## CsPrS2 [R-3m]
DFT (r2SCAN) results
unit cell volume (hexagonal axes): 384.2 Å³
number of atoms in the cell: 12

## TiAuAl [P-62m]
DFT-PBEsol results
unit cell volume: 146.6 Å³
number of atoms in the cell: 9

## Ga7P2As4Sb [R3m]
r²SCAN+D3(BJ) results
cell volume V (hexagonal axes, 42 atoms): 945.2 Å³
volume per atom: 22.51 Å³

## Pt5Al7 [Amm2]
DFT-PBEsol results
unit cell volume (24 atoms): 358.4 Å³
volume per atom: 14.93 Å³

## Pt2CuIn [I4/mmm]
r²SCAN+SOC results
volume of the conventional unit cell: 123.1 Å³
number of formula units Z: 2

## Na3AlAs2 [Ibam]
DFT-PBE results
volume of the conventional unit cell: 596.2 Å³
number of atoms in the cell: 24
volume per atom: 24.84 Å³

## Nb3SnH [P42/mmc]
DFT (r2SCAN) results
unit cell volume (10 atoms): 154.3 Å³

## Li2FeTe2 [C2/m]
DFT (r2SCAN) results
cell volume: 226.4 Å³
number of atoms in the cell: 10

## VNbCB [P3m1]
PET-MAD-S 1.6 (machine-learned potential) results
conventional cell volume: 42.06 Å³
number of atoms in the cell: 4

## CdHg3Se2Te2 [Cmm2]
Stillinger-Weber (force field) results
unit cell volume: 493.0 Å³
number of atoms in the cell: 16
volume per atom: 30.81 Å³

## Sb4AlN5 [I-4m2]
hybrid DFT (HSE06) results
unit cell volume (Z = 2): 334.7 Å³

## Y6PtGe2Se3 [C2/m]
r²SCAN+rVV10 results
volume of the unit cell (Z = 2): 589.7 Å³
volume per atom: 24.57 Å³

## chalcopyrite Ga2SbAs
DFT (r2SCAN) results
unit cell volume: 410.1 Å³
number of formula units Z: 4
volume per atom: 25.63 Å³

## Ni5Ge [P2/m]
SevenNet-0 (machine-learned potential) results
unit cell volume (6 atoms): 67.09 Å³
volume per atom: 11.18 Å³

## ferroelectric lithium niobate
DFT (LDA) results
unit-cell volume (hexagonal axes): 305.0 Å³
number of formula units Z: 6
volume per atom: 10.17 Å³

## HfTiO [P2/m]
MACE-MPA-0 (machine-learned potential) results
conventional cell volume: 82.75 Å³
number of atoms in the cell: 6